Simulation summary

compound & symmetry & system & method & remark & result \\
\hline
tetragonal ScRbO$_2$ & #122 & - & GW (G₀W₀@HSE06) & - & calculated energy gap 5.71 eV \\
hexagonal NiVP & #189 & - & r2SCAN & - & formation energy -0.81 eV/atom \\
hexagonal InZr$_4$SbN$_2$ & #187 & - & r2SCAN & - & n(Sb 5s) per atom summed over filled states 1.5; normalized first moment of the occupied Sb 5s projected density of states about E$_F$ -10.14 eV; n(Sb 5p) per atom summed over filled states 3.5; normalized first moment of the occupied Sb 5p projected density of states about E$_F$ -3.55 eV; n(N 2p) per atom summed over filled states 4.0; normalized first moment of the occupied N 2p projected density of states about E$_F$ -5.41 eV \\
monoclinic RhCuTeO$_6$ & #15 & - & r2SCAN+U & - & net magnetic moment μ 0.22 Bohr magnetons per atom \\
monoclinic C$_6$Cl$_4$Se$_6$Ru$_2$ & #12 & at 2 GPa & HSE06 & - & calculated energy gap 2.11 eV \\
rhombohedral NpLi$_6$RbO$_6$ & #166 & - & r2SCAN+U & - & energy above the hull (EAH) 0.0 meV per atom; calculated density 4.93 g/cm^3 \\
MnRhBi3 & Cmmm & - & r2SCAN+rVV10 & - & bulk modulus 46 GPa \\
monoclinic GaZnBa$_2$ & #11 & - & r2SCAN & - & magnitude of C$_Q$(Ga) 22.7 MHz; highest pure quadrupole resonance frequency of gallium 12.6 MHz \\
TaNbPdSe6 & Cm & - & r2SCAN+rVV10 & - & mean distance between the selenium site and the 3 closest atoms 2.595 Å \\
C13H19NO5 & P21 & - & r2SCAN+rVV10 & - & main component V$_{zz}$ of the EFG tensor at N -8.55 ×10²¹ V/m²; asymmetry parameter of the electric field gradient at N 0.11; magnitude of C$_Q$(N) 4.23 MHz; highest pure quadrupole resonance frequency of nitrogen 3.28 MHz \\
orthorhombic ZnY$_2$BaO$_5$ & #62 & positive charge carriers (holes) & r2SCAN with spin–orbit coupling & - & S at carrier concentration 1e+18 cm⁻³ and T = 300 K 574 uV/K; S at carrier concentration 1e+19 cm⁻³ and T = 300 K 377 uV/K; S at carrier concentration 1e+20 cm⁻³ and T = 300 K 194 uV/K; S at carrier concentration 1e+21 cm⁻³ and T = 300 K 56 uV/K \\
amorphous ZrO$_2$–crystalline Ti$_3$Nb interface, interfacial oxygen 7 nm⁻² & - & - & r2SCAN with HSE06 band edges & a learned potential made the glass; doubtful & p-type Schottky barrier 4.106 eV \\